| Compound | Space group | System | Method | Remark | Result |
|---|---|---|---|---|---|
| Sn3Br5F | No. 12 | - | r2SCAN+rVV10 | - | calculated band-gap energy 2.08 eV |
| thallium(I) arsenate | No. 173 | - | DFT (r2SCAN) | - | mean force-constant self-term for Tl 52 N/m; mean force-constant self-term for As 740 N/m; mean force-constant self-term for O 214 N/m |
| Fd-3m ZrMo2(110) on Fm-3m CdF2(110) | - | - | r2SCAN+rVV10 | this method failed a lab check: work of separation | work of separation per unit area 3.09 J m-2 |
| BaAu2SiSe4 | No. 23 | - | hybrid DFT (HSE06) | - | clamped-ion dielectric permittivity ε(∞) 6.45; index of refraction (n) 2.54; birefringence magnitude 0.265; R (below E_g) 0.189; clamped-ion polarisability 33.2 Å³ per formula unit |
| C6H6BClO2 | P21/c | - | r2SCAN+rVV10 | - | hole effective mass m_h* at 11° from the (001) normal 10 mₑ; hole effective mass along the b axis 14 mₑ; valence-band hole effective mass at an angle of 11° to a 16 mₑ |
| BaZn3Sn4O12 | No. 204 | temperature: 300 K | DFT (r2SCAN) | - | phonon frequency at 50% of cumulative κ_lat (grain size 100 nm) 95 cm-1; phonon frequency at 90% of cumulative κ_lat (grain size 100 nm) 245 cm-1 |
| amorphous Ti51Pb40Nb9 oxide | - | - | r2SCAN+rVV10 | a learned potential made the glass; this method failed its lab check; its conductivities tend to be low | κ_AF(300 K) 0.659 W/(m K); α(300 K) 0.299 mm²/s |
| Zr4CuSi | No. 124 | - | DFT (r2SCAN) | - | d ln M/d ln V 4.83; K 119 GPa |
| Al2SbAs | P-4m2 | Al vacancy | hybrid DFT (HSE06) | further charges may be stable | emission bandwidth at room temperature for electron capture by a center of charge 0 0.36 eV |
| Ba8As5H | No. 5 | - | derived from diffusion Monte Carlo on cohesion (with LDA's fixed nodes) and from the RPA on formation and cohesion (on r2SCAN's orbitals) | - | cohesive-energy deficit in the random-phase approximation (RPA) 0.15 eV per atom |
| HgIn4Te3 | Pmn21 | - | r2SCAN+rVV10 | - | C44 7.6 GPa; C55 7.1 GPa; C66 7.0 GPa |
| MoO(PO4) | P4/n | - | hybrid DFT (HSE06) | - | maximum absolute site-projected moment within Mo spheres 0.42 μ_B |
| ZnGa4As4S | No. 160 | Mg substitutional on Ga (Mg_Ga), under growth conditions most conducive to the defect, on the 3a site at (0, 0, 0.4) | r2SCAN with HSE06 band edges | - | defect formation enthalpy with the Fermi energy at midgap 0.30 eV |
| tetragonal NbRu (101) covered by tetragonal In (110), fit 2 | - | - | r2SCAN+rVV10 | - | work of separation per unit area 2.46 J m-2; shortest interatomic distance across the interface 2.77 Å; work function difference (film minus the substrate) -0.469 eV |
| ScAu2Al | No. 225 | (211) facet | DFT (LDA) | - | vacuum work function 4.23 eV |
| Ca2NiPd4Ge3 | No. 115 | - | DFT (r2SCAN) | - | electric field gradient V_zz at Ca 0.77 ×10²¹ V/m²; η_Q(Ca) 0.58; magnitude of C_Q(Ca) 0.757 MHz; highest ν_NQR(Ca) 0.157 MHz; electric field gradient V_zz at Ni -1.47 ×10²¹ V/m²; η_Q(Ni) 0.00 |
| monoclinic V2Se9 (110) covered by orthorhombic PdSe2 (001) | - | - | r2SCAN+rVV10 | - | work of separation per unit area 0.28 J m-2; shortest interatomic distance across the interface 2.82 Å; interfacial dipole -0.39 eV |
| WAs | No. 194 | - | AM05 | - | volume per atom 15.7 Å^3/atom |
| Ba4PdAg2 | C2/m | - | DFT (r2SCAN) | - | heat of formation -0.32 eV per atom |
| Pb2LuAl3O8 | No. 224 | - | r2SCAN with spin–orbit coupling | - | SOC-corrected r2SCAN band gap 2.84 eV |
| Cd2SnGeAs4 | No. 82 | p-type carriers | HSE06 with spin–orbit coupling | - | maximum power factor per unit relaxation time (PF/τ) for Seebeck magnitudes ≥ 100 μV/K at room temperature 5.2 ×10¹⁰ W/(m K² s); maximum power factor per unit relaxation time (PF/τ) for Seebeck magnitudes ≥ 100 μV/K at 600 K 24 ×10¹⁰ W/(m K² s) |
| La3AgZn | No. 63 | - | DFT (r2SCAN) | - | B_0 37 GPa |
| LaYAl2O6 | No. 26 | - | hybrid DFT (HSE06) | - | calculated minimum direct energy gap 6.53 eV; mass density 5.95 g cm⁻³; energy relative to the most stable decomposition products 27 meV/atom |
| Cs2TcBr5Cl | No. 107 | - | r2SCAN with spin–orbit coupling | - | Cl orbital moment for magnetization along the c axis 0.000 μ_B |